Calculated properties

Crystal, Symmetry, Functional, Result
tetragonal Ag2HgPbTe4, "I-42m, No. 121", GGA-PBEsol, cell volume V 538.5 Å³; number of formula units Z 2
rhombohedral Ba6MgZnSe8, "R32, No. 155", SG4, unit cell volume (hexagonal axes) 1516 Å³; number of formula units Z 3
monoclinic Ta2Mo8Ge3Si3, "C2, No. 5", r²SCAN, cell volume V 478.4 Å³; number of formula units Z 2; volume per atom 14.95 Å³
trigonal Ta3V2CN4, "P3m1, No. 156", GGA-PBEsol, unit-cell volume 99.38 Å³; number of atoms in the cell 10
Mo3Cu, P2/m, GGA-PBEsol, volume of the conventional unit cell (Z = 1) 58.09 Å³
cubic Ti4Pt4SnSi3, "P-43m, No. 215", DFT-LDA, volume of the conventional unit cell (12 atoms) 203.1 Å³; volume per atom 16.92 Å³
cubic BaSn3, "Pm-3m, No. 221", WC, volume of the conventional unit cell (Z = 1) 116.8 Å³
RhSbSe4, C2/m, r2SCAN+rVV10, cell volume (Z = 2) 283.3 Å³
Ir2Sb5O12, C2/m, GGA-PBEsol, cell volume V (Z = 2) 495.5 Å³
tetragonal CrSi2, "I4/mmm, No. 139", DFT-LDA, unit cell volume (Z = 2) 67.81 Å³
Pt3MoSe2Te6, P3m1, rVV10, cell volume V (12 atoms) 310.9 Å³
cubic KTl2Bi, "Fm-3m, No. 225", r²SCAN, conventional cell volume (Z = 4) 529.0 Å³
LiAlO2, P41212, PET-MAD-S 1.6 (machine-learned potential), cell volume 166.2 Å³; number of atoms in the cell 16
orthorhombic Ge4SSeTe2, "Fmm2, No. 42", GGA-PBEsol, volume of the conventional unit cell 764.0 Å³; number of atoms in the cell 32; volume per atom 23.87 Å³
rhombohedral Ge3Si4, "R3m, No. 160", r²SCAN, "conventional cell volume (hexagonal axes, 42 atoms) 889.7 Å³; volume per atom 21.18 Å³"
rhombohedral RbCd(NO2)3, "R3, No. 146", r²SCAN, cell volume V (hexagonal axes) 462.7 Å³; number of formula units Z 3; volume per atom 14.02 Å³